{"compound": "SrNiSnAs", "space_group": "Cmcm", "method": "r2SCAN", "conventional cell volume (16 atoms) [Å³]": 351.0}
{"compound": "Ta2MnNi", "space_group": "P4/mmm", "method": "PET-OMat-S (machine-learned potential)", "conventional cell volume [Å³]": 57.84, "number of formula units Z": 1, "volume per atom [Å³]": 14.46}
{"compound": "NbMoVCrC2", "space_group": "P4mm", "method": "r2SCAN", "conventional cell volume (Z = 1) [Å³]": 68.94, "volume per atom [Å³]": 11.49}
{"compound": "BaCdSe2", "space_group": "I4/mcm", "method": "r2SCANh", "conventional cell volume [Å³]": 447.8, "number of formula units Z": 4}
{"compound": "Sr2Pd2Ga", "space_group": "Fdd2", "method": "r2SCAN", "conventional cell volume [Å³]": 971.0, "number of atoms in the cell": 40}
{"compound": "Hf11Al3B16", "space_group": "P-3m1", "method": "r2SCAN", "conventional cell volume [Å³]": 357.0, "number of atoms in the cell": 30}
{"compound": "ErOs", "space_group": "Pm-3m", "method": "PBEsol", "conventional cell volume (Z = 1) [Å³]": 36.92}
{"compound": "Ga3InN2As2", "space_group": "Pm", "method": "r2SCAN", "conventional cell volume (8 atoms) [Å³]": 138.3, "volume per atom [Å³]": 17.29}
{"compound": "SnTcO4", "space_group": "I4_1md", "method": "r2SCAN", "conventional cell volume (Z = 4) [Å³]": 278.9}
{"compound": "V3Nb", "space_group": "P4/mmm", "method": "LDA", "conventional cell volume [Å³]": 54.95, "number of atoms in the cell": 4, "volume per atom [Å³]": 13.74}
{"compound": "Ge3SnSi2N8", "space_group": "Pm", "method": "PBEsol+D3", "conventional cell volume [Å³]": 173.0, "number of atoms in the cell": 14, "volume per atom [Å³]": 12.36}
{"compound": "BaMgSe2", "space_group": "Pnma", "method": "r2SCAN+rVV10", "conventional cell volume (16 atoms) [Å³]": 469.3, "volume per atom [Å³]": 29.33}
{"compound": "Th3Ge2", "space_group": "P4/mbm", "method": "r2SCAN", "conventional cell volume (10 atoms) [Å³]": 266.5}
{"compound": "Zr3Mo13", "space_group": "Amm2", "method": "PBEsol", "conventional cell volume (Z = 2) [Å³]": 517.8}
{"compound": "W2S3O3", "space_group": "Fmmm", "method": "r2SCAN", "conventional cell volume [Å³]": 602.0, "number of formula units Z": 4, "volume per atom [Å³]": 18.81}
{"compound": "Y2GeSi2", "space_group": "Immm", "method": "HSE12s", "conventional cell volume [Å³]": 205.9, "number of formula units Z": 2}
{"compound": "fcc elemental antimony", "space_group": "Fm-3m", "method": "PBE", "conventional cell volume [Å³]": 114.3, "number of atoms in the cell": 4}
{"compound": "Zr9Fe6CoIn14", "space_group": "Fm-3m", "method": "PBE", "conventional cell volume [Å³]": 2386, "number of formula units Z": 4, "volume per atom [Å³]": 19.88}
{"compound": "Zr2N2O", "space_group": "I4/mmm", "method": "HSE06", "conventional cell volume [Å³]": 176.4, "number of formula units Z": 2}
{"compound": "KTeO3", "space_group": "R3", "method": "r2SCAN+rVV10", "conventional cell volume (hexagonal axes, 30 atoms) [Å³]": 482.7}
{"compound": "Cu3Au-type ScPt3", "method": "RPBE", "conventional cell volume [Å³]": 65.56, "number of formula units Z": 1}
{"compound": "calcium hafnium oxide (CaHfO3)", "space_group": "R3c", "method": "r2SCAN", "conventional cell volume (hexagonal axes) [Å³]": 390.3, "number of formula units Z": 6}
{"compound": "SiC", "space_group": "Cm", "method": "MACE-MPA-0 (machine-learned potential)", "conventional cell volume (Z = 8) [Å³]": 174.8}
{"compound": "Li6TaNbO8", "space_group": "Pm", "method": "SevenNet-l3i5 (machine-learned potential)", "conventional cell volume [Å³]": 188.3, "number of atoms in the cell": 16}